Calculated properties

When V$_{4}$NaO$_{10}$ in P$\bar{1}$, #2 is calculated with r²SCAN+U, the distance to the convex hull is 15 meV per atom and the ρ is 3.29 g/cm3.

We ran DFT (r2SCAN) on GaAgSiS$_{4}$ in I$\bar{4}$, #82 (remark: signs depend on the cell's orientation) and found that its SHG coefficient d$_{31}$ is 14.3 pm/V and its SHG coefficient d$_{14}$ is -13.2 pm/V.